Ce3Al4Si6 (P-3m1) was studied in r²SCAN, where its states at the Fermi level per eV per atom of its element (Ce 5d) equals 0.50, its states at the Fermi level per eV per atom of its element (Ce 4f) equals 0.65, its states at the Fermi level per eV per atom of its element (Al 3p) equals 0.12 and its states at the Fermi level per eV per atom of its element (Si 3p) equals 0.14. Zr2Zn2C (R-3m) was studied in r²SCAN, where its states at the Fermi level per eV per atom of its element (Zr 4d) equals 0.46, its states at the Fermi level per eV per atom of its element (Zn 3d) equals 0.004 and its states at the Fermi level per eV per atom of its element (C 2p) equals 0.084. La3Rh2Ag2Si4 (Immm) was studied in r²SCAN, where its states at the Fermi level per eV per atom of its element (La 5d) equals 1.03, its states at the Fermi level per eV per atom of its element (La 4f) equals 0.086, its states at the Fermi level per eV per atom of its element (Rh 4d) equals 0.48, its states at the Fermi level per eV per atom of its element (Ag 4d) equals 0.071 and its states at the Fermi level per eV per atom of its element (Si 3p) equals 0.33. Within r²SCAN, quasi-skutterudite Ca3Ir4Sn13 is found to have a states at the Fermi level per eV per atom of its element (Ca 3d) of 0.28, a states at the Fermi level per eV per atom of its element (Ir 5d) of 0.33, a states at the Fermi level per eV per atom of its element (Sn 5s) of 0.076 and a states at the Fermi level per eV per atom of its element (Sn 5p) of 0.46. Sc3Nb3Ru10B4 (Amm2) was studied in r²SCAN, where its states at the Fermi level per eV per atom of its element (Sc 3d) equals 0.43, its states at the Fermi level per eV per atom of its element (Nb 4d) equals 0.50, its states at the Fermi level per eV per atom of its element (Ru 4d) equals 0.67 and its states at the Fermi level per eV per atom of its element (B 2p) equals 0.22. Within r²SCAN, Mn2FeC (P21/c) is found to have a states at the Fermi level per eV per atom of its element (Mn 3d) of 0.53, a states at the Fermi level per eV per atom of its element (Fe 3d) of 0.61 and a states at the Fermi level per eV per atom of its element (C 2p) of 0.13. Sc3Pd3Zn2 (P63/mcm) was studied in r²SCAN, where its states at the Fermi level per eV per atom of its element (Sc 3d) equals 1.36, its states at the Fermi level per eV per atom of its element (Pd 4d) equals 0.16 and its states at the Fermi level per eV per atom of its element (Zn 3d) equals 0.011. TaMnFeAl (F-43m) was studied in r²SCAN, where its states at the Fermi level per eV per atom of its element (Ta 5d) equals 0.41, its states at the Fermi level per eV per atom of its element (Mn 3d) equals 0.36, its states at the Fermi level per eV per atom of its element (Fe 3d) equals 0.44 and its states at the Fermi level per eV per atom of its element (Al 3p) equals 0.15. Within r²SCAN+rVV10, CaHfBi (P4/nmm) is found to have a states at the Fermi level per eV per atom of its element (Ca 3d) of 0.084, a states at the Fermi level per eV per atom of its element (Hf 5d) of 0.66, a states at the Fermi level per eV per atom of its element (Bi 6s) of 0.003 and a states at the Fermi level per eV per atom of its element (Bi 6p) of 0.039. LaYCu2GeSi (P3m1) was studied in r²SCAN, where its states at the Fermi level per eV per atom of its element (Si 3p) equals 0.12. Within r²SCAN, TiV2B (Cmcm) is found to have a states at the Fermi level per eV per atom of its element (Ti 3d) of 0.89, a states at the Fermi level per eV per atom of its element (V 3d) of 0.99 and a states at the Fermi level per eV per atom of its element (B 2p) of 0.18. Within r²SCAN, ErNi2Al3 (P6/mmm) is found to have a states at the Fermi level per eV per atom of its element (Er 5d) of 0.53, a states at the Fermi level per eV per atom of its element (Ni 3d) of 0.29 and a states at the Fermi level per eV per atom of its element (Al 3p) of 0.20. Within r²SCAN, Mg4PtZn2 (R-3m) is found to have a states at the Fermi level per eV per atom of its element (Pt 5d) of 0.20 and a states at the Fermi level per eV per atom of its element (Zn 3d) of 0.003. Within r²SCAN, LaRu2Ga5 (Immm) is found to have a states at the Fermi level per eV per atom of its element (La 5d) of 0.39, a states at the Fermi level per eV per atom of its element (La 4f) of 0.11, a states at the Fermi level per eV per atom of its element (Ru 4d) of 0.77, a states at the Fermi level per eV per atom of its element (Ga 4s) of 0.030 and a states at the Fermi level per eV per atom of its element (Ga 4p) of 0.25. Within r²SCAN, TaCoGa (P-62m) is found to have a states at the Fermi level per eV per atom of its element (Ta 5d) of 0.096, a states at the Fermi level per eV per atom of its element (Co 3d) of 0.094, a states at the Fermi level per eV per atom of its element (Ga 4s) of 0.002 and a states at the Fermi level per eV per atom of its element (Ga 4p) of 0.016. Y5NiGa2 (Pbam) was studied in r²SCAN, where its states at the Fermi level per eV per atom of its element (Y 4d) equals 0.81, its states at the Fermi level per eV per atom of its element (Ni 3d) equals 0.29, its states at the Fermi level per eV per atom of its element (Ga 4s) equals 0.018 and its states at the Fermi level per eV per atom of its element (Ga 4p) equals 0.58.